[DFT-r2SCAN] La2Pd8B (No. 38) (remark: metallic, and in good metals electrons carry most of the heat): Pugh's ratio B/G = 3.59, longitudinal acoustic velocity = 4.30 km s⁻¹, vt = 1.94 km s⁻¹, Debye velocity = 2.19 km s⁻¹, Debye temperature = 250 K, κL,min = 0.67 W m-1 K-1
[DFT-r2SCAN] Ti4CoRh (No. 123) (remark: metallic, and in good metals electrons carry most of the heat): Pugh's ratio B/G = 1.86, longitudinal acoustic velocity = 6.36 km s⁻¹, vt = 3.56 km s⁻¹, Debye velocity = 3.96 km s⁻¹, Debye temperature = 480 K, κL,min = 1.2 W m-1 K-1
[DFT-r2SCAN] AlB2-type CaGa2 (remark: metallic, and in good metals electrons carry most of the heat): Pugh's ratio B/G = 1.44, longitudinal acoustic velocity = 4.71 km s⁻¹, vt = 2.83 km s⁻¹, Debye velocity = 3.13 km s⁻¹, Debye temperature = 328 K, κL,min = 0.72 W m-1 K-1
[DFT-r2SCAN] TbMn6Sn6 (P6/mmm) (remark: metallic, and in good metals electrons carry most of the heat): Pugh's ratio B/G = 1.23, longitudinal acoustic velocity = 3.99 km s⁻¹, vt = 2.49 km s⁻¹, Debye velocity = 2.74 km s⁻¹, Debye temperature = 303 K, κL,min = 0.68 W m-1 K-1
[DFT-r2SCAN] Ni2IrPt (P4/mmm) (remark: metallic, and in good metals electrons carry most of the heat): Pugh's ratio B/G = 2.21, longitudinal acoustic velocity = 4.99 km s⁻¹, vt = 2.65 km s⁻¹, Debye velocity = 2.97 km s⁻¹, Debye temperature = 378 K, κL,min = 1.0 W m-1 K-1
[DFT-r2SCAN] VPd6Ag (P4/mmm) (remark: metallic, and in good metals electrons carry most of the heat): Pugh's ratio B/G = 3.02, longitudinal acoustic velocity = 4.72 km s⁻¹, vt = 2.26 km s⁻¹, Debye velocity = 2.54 km s⁻¹, Debye temperature = 307 K, κL,min = 0.85 W m-1 K-1
[DFT-r2SCAN] TmB2C2 (No. 127) (remark: metallic, and in good metals electrons carry most of the heat): Pugh's ratio B/G = 1.45, longitudinal acoustic velocity = 7.15 km s⁻¹, vt = 4.29 km s⁻¹, Debye velocity = 4.74 km s⁻¹, Debye temperature = 660 K, κL,min = 1.9 W m-1 K-1
[DFT-r2SCAN] Ba3Zn5In2O11 (No. 216): Pugh's ratio B/G = 2.39, longitudinal acoustic velocity = 5.25 km s⁻¹, vt = 2.72 km s⁻¹, Debye velocity = 3.04 km s⁻¹, Debye temperature = 374 K, κL,min = 1.0 W m-1 K-1
[DFT-r2SCAN] HfMn4Al (No. 216) (remark: metallic, and in good metals electrons carry most of the heat): Pugh's ratio B/G = 1.12, longitudinal acoustic velocity = 4.73 km s⁻¹, vt = 3.02 km s⁻¹, Debye velocity = 3.32 km s⁻¹, Debye temperature = 407 K, κL,min = 1.0 W m-1 K-1
[DFT-r2SCAN] Y2Sc2Ga2O (No. 139) (remark: metallic, and in good metals electrons carry most of the heat): Pugh's ratio B/G = 1.37, longitudinal acoustic velocity = 5.89 km s⁻¹, vt = 3.58 km s⁻¹, Debye velocity = 3.96 km s⁻¹, Debye temperature = 432 K, κL,min = 0.98 W m-1 K-1
[DFT-r2SCAN] La3Co4Ga4 (No. 217) (remark: metallic, and in good metals electrons carry most of the heat): Pugh's ratio B/G = 1.88, longitudinal acoustic velocity = 4.28 km s⁻¹, vt = 2.39 km s⁻¹, Debye velocity = 2.66 km s⁻¹, Debye temperature = 296 K, κL,min = 0.70 W m-1 K-1
[r2SCAN+U] olivine lithium manganese arsenate: Pugh's ratio B/G = 2.02, longitudinal acoustic velocity = 5.80 km s⁻¹, vt = 3.16 km s⁻¹, Debye velocity = 3.53 km s⁻¹, Debye temperature = 464 K, κL,min = 1.3 W m-1 K-1
[DFT-r2SCAN] Hf6RuSn2 (P-62m) (remark: metallic, and in good metals electrons carry most of the heat): Pugh's ratio B/G = 2.17, longitudinal acoustic velocity = 4.08 km s⁻¹, vt = 2.18 km s⁻¹, Debye velocity = 2.44 km s⁻¹, Debye temperature = 263 K, κL,min = 0.62 W m-1 K-1
[DFT-r2SCAN] Dy2NiAs2 (P63/mmc) (remark: metallic, and in good metals electrons carry most of the heat): Pugh's ratio B/G = 1.88, longitudinal acoustic velocity = 4.53 km s⁻¹, vt = 2.53 km s⁻¹, Debye velocity = 2.81 km s⁻¹, Debye temperature = 306 K, κL,min = 0.71 W m-1 K-1
[DFT-r2SCAN] Pd6ZnAl (P4/mmm) (remark: metallic, and in good metals electrons carry most of the heat): Pugh's ratio B/G = 4.17, longitudinal acoustic velocity = 4.71 km s⁻¹, vt = 2.01 km s⁻¹, Debye velocity = 2.27 km s⁻¹, Debye temperature = 277 K, κL,min = 0.82 W m-1 K-1
[DFT-r2SCAN] Ti4NbGa3 (I4/mmm) (remark: metallic, and in good metals electrons carry most of the heat): Pugh's ratio B/G = 2.26, longitudinal acoustic velocity = 5.75 km s⁻¹, vt = 3.03 km s⁻¹, Debye velocity = 3.39 km s⁻¹, Debye temperature = 401 K, κL,min = 1.0 W m-1 K-1